1. RbNiCrF₆ (F4̄3m, no. 216): PBE unit cell volume 513.0 Å³, number of formula units Z 4
2. Mn₂Ir₃Pt₃B₂ (P4mm, no. 99): PBE unit cell volume 142.5 Å³, number of formula units Z 1